Crystal & Symmetry & Functional & Remark & Result \\
\hline
WSi & P213 & r2SCAN & - & unit cell volume (8 atoms) 114.8 Å³ \\
InAs₃O₉ & P1̄, triclinic & r2SCAN & - & unit cell volume (Z = 2) 439.7 Å³; volume per atom 16.91 Å³ \\
ordered PbHf₀.₅Ti₀.₅O₃ & Amm2, orthorhombic & SevenNet-l3i5 (machine-learned potential) & - & unit cell volume 279.0 Å³; number of atoms in the cell 20 \\
Ba3Hf2SnO9 & P4/mmm & MACE-MPA-0+D3(BJ) (machine-learned potential) & - & unit-cell volume 218.2 Å³; number of formula units Z 1; volume per atom 14.55 Å³ \\
Ge₂MoN₄ & P2₁/m, monoclinic & r2SCAN & - & unit cell volume (Z = 2) 181.4 Å³ \\
L12 PtFe₃ & - & EAM (force field) & - & unit cell volume 47.73 Å³; number of formula units Z 1 \\
tantalum monoxide & R3̄m, rhombohedral & vdW-DF2 & - & unit-cell volume (hexagonal axes, Z = 3) 72.09 Å³ \\
vacancy-ordered double perovskite rubidium hexabromoplatinate & - & MACE-MPA-0 (machine-learned potential) & - & volume of the conventional unit cell 1287 Å³; number of atoms in the cell 36 \\
Ta3NbS6 & P6322 & r2SCAN & - & unit-cell volume 368.0 Å³; number of formula units Z 2 \\
Y₂ScInN₄ & R3m, rhombohedral & PBEsol & - & volume of the conventional unit cell (hexagonal axes) 313.1 Å³; number of formula units Z 3 \\
VFe & P2₁/m, monoclinic & PBEsol & not the ground state & cell volume V (4 atoms) 45.98 Å³ \\
Nb₄CP₃ & Pmmm, orthorhombic & PBEsol & - & volume of the conventional unit cell (8 atoms) 118.0 Å³ \\
half-Heusler TiFeTe & - & PET-OMat-S+D3(BJ) (machine-learned potential) & - & unit cell volume 196.1 Å³; number of formula units Z 4 \\
Sm-type lithium & - & MEAM (force field) & - & cell volume V (hexagonal axes) 191.3 Å³; number of atoms in the cell 9 \\
KLiMgTe2 & P3m1 & LDA+U & - & unit cell volume 146.2 Å³; number of formula units Z 1 \\
trititanium pentoxide & C2/m, monoclinic & r2SCAN & - & cell volume V (Z = 2) 170.2 Å³ \\
AgSi & P21/m & r2SCAN+D3(BJ) & - & volume of the unit cell 68.53 Å³; number of formula units Z 2 \\
Ti₂Mn₃Co & R3̄m, rhombohedral & r2SCAN & - & unit cell volume (hexagonal axes) 254.5 Å³; number of atoms in the cell 18 \\
Ta₂WMo & Fm3̄m, cubic & r2SCAN & - & unit-cell volume 267.5 Å³; number of formula units Z 4 \\
ilmenite-type magnesium metastannate & - & PBEsol & - & unit-cell volume (hexagonal axes, Z = 6) 340.3 Å³ \\
Ca₄AsTe₂Cl & I4/mmm, tetragonal & r2SCAN+D3(BJ) & - & unit cell volume 469.8 Å³; number of atoms in the cell 16; volume per atom 29.36 Å³ \\
Sc₃Zr & Pmm2, orthorhombic & r2SCAN & - & unit cell volume 97.32 Å³; number of atoms in the cell 4 \\
InNbWN₄ & R3, rhombohedral & r2SCAN & - & unit cell volume (hexagonal axes) 423.8 Å³; number of formula units Z 3 \\
orthorhombic La₂TiO₅ & - & PBEsol & - & cell volume (32 atoms) 485.7 Å³ \\
NiPtO3 & R3c & r2SCAN+U & - & cell volume V (hexagonal axes, 30 atoms) 312.9 Å³ \\
Ca4Mn3O7 & C2/m & r2SCAN+U & - & volume of the unit cell 351.7 Å³; number of formula units Z 2 \\
DAG (Dy₃Al₅O₁₂) & - & HSE06+D3 & - & volume of the conventional unit cell 1685 Å³; number of formula units Z 8 \\
CuAuS & Cmcm, orthorhombic & HSE06 & - & unit cell volume 262.4 Å³; number of atoms in the cell 12 \\
ZnTi₆N₄ & Cmcm, orthorhombic & r2SCAN & - & cell volume (44 atoms) 494.6 Å³ \\
SnTeO₄ & Cmmm, orthorhombic & MACE-MPA-0+D3(BJ) (machine-learned potential) & - & conventional cell volume (12 atoms) 162.7 Å³ \\
Ir₈Li₃HgGe₄ & I4/mmm, tetragonal & r2SCAN+SOC & - & unit cell volume (Z = 2) 444.9 Å³ \\
NaTl₂NbSe₄ & I4̄2m, tetragonal & TPSS & - & volume of the conventional unit cell 473.1 Å³; number of atoms in the cell 16; volume per atom 29.57 Å³ \\